First-principles data

Formula & Functional & Remark & Elastic modulus [GPa] & Mean coordination & Average bond length [angstrom] & ΔE$_f$ [eV atom⁻¹] & Hydrostatic pressure [GPa] \\
\hline
a-N$_{23}$Si$_{77}$ (2.655 g/cm3) & r2SCAN+rVV10 & a learned potential made the glass & 149.398 & 3.797 & 2.132 & -0.197 & 2.236 \\